DFT results

Ce8MnS17 (C2/m)
functional: r2SCAN
electric field gradient Vzz at Mn: 0.87 ×10²¹ V/m²
EFG asymmetry parameter η at the Mn site: 0.32
magnitude of the Mn quadrupole coupling constant: 6.91 MHz
position of the highest-frequency peak in the manganese NQR spectrum: 2.03 MHz

CuGeIrS4 (Imma)
functional: r2SCAN shifted to the HSE06 gap
theoretical optical absorption onset relative to Eg: 0.22 eV
photon energy at which the direct absorption coefficient reaches 10 μm⁻¹: 2.29 eV
linear absorption coefficient (direct transitions, 589 nm): 8.0 per μm
ideal solar cell efficiency for a 0.5 μm thick absorber with direct absorption only: 25.8 %

Au5Bi2F21 (P-1)
functional: r2SCAN
shortest Au–F distance: 1.90 Å
shortest Bi–F distance: 2.19 Å

Br6CeNa3 (R3)
functional: HSE06
theoretical direct band gap: 4.84 eV

Ba3Nb4O21Ti4 (C2/c)
functional: r2SCAN
effective mass of holes in the b direction: 3.1 m₀
mh* (∥ a): 3.2 m₀
mh* along c: 20 m₀

N5NbSrZr2 (P-1)
functional: r2SCAN
D_calc: 6.02 g/cm³
ΔE vs. competing phases: -1 meV/atom
E_coh per atom: 6.37 eV per atom

ordered BaAs0.5P0.5 (Cm), at 600 K
functional: r2SCAN+rVV10
κph: 1.4 W/(m·K)
lattice thermal conductivity without isotope scattering: 1.4 W/(m·K)
lattice thermal conductivity including grain-boundary scattering (100 nm grains): 1.1 W/(m·K)
phononic thermal diffusivity: 1.1 mm²/s
isochoric heat capacity per unit volume: 1.29 MJ/(m³ K)
anharmonic phonon linewidth as a percentage of phonon frequency (weighted by heat capacity): 4.9

MgCN2 (R-3m), Zn on Mg's site
functional: r2SCAN with HSE06 band edges
ZPL (h⁺ capture at q = -1): 4.72 eV
reorganization energy for hole capture by the q = -1 defect: 0.64 eV
average vibrational quantum for hole capture by a center of charge -1: 76 meV
HR factor S, lower limit (h⁺ capture, charge state -1): 8.3
classical nonradiative hole-trapping barrier (defect charge -1 before capture): 6.56 eV
free-to-bound emission peak (radiative hole capture, initial q = -1): 4.08 eV

AuPo2Rb (P4/mbm)
functional: r2SCAN+rVV10
mean atoms-in-molecules (AIM) charge on Rb: 0.76 e
mean atoms-in-molecules (AIM) charge on Au: -0.39 e
mean atoms-in-molecules (AIM) charge on Po: -0.19 e

HfSiV (P4/nmm)
functional: r2SCAN
E_form: -0.79 eV per atom

Ga2Se2Te2Zn (P1), at 300 K
functional: r2SCAN+rVV10
100 × F_cubic/F_harmonic at classical thermal displacements: 18
percentage of the inverse lifetime of heat-carrying phonons due to four-phonon collisions: 8
off-diagonal contribution to lattice thermal conductivity in percent: 1

Co8PtRh2 (C2/m)
functional: r2SCAN
first-neighbor distance r(Co–Co): 2.47 Å
shortest Co–Rh distance: 2.53 Å
shortest Co–Pt distance: 2.57 Å

Cl6LiMn2Tl (C2/c)
functional: r2SCAN+U+rVV10
magnitude of ms(Mn) with SOC: 4.32 μB

(001) matlockite-type praseodymium oxychloride surface, top layer Cl, then Pr
functional: r2SCAN
E_surf: 0.27 J m-2

Bi2CaO6Ti (R3)
functional: SevenNet-l3i5 (machine-learned potential)
lowest optical-branch frequency at the BZ center (negative for an imaginary mode): 84.33 cm-1

C13H14N6O3 (P-1)
functional: r2SCAN+rVV10
splitting of the top two valence bands: 0.01 eV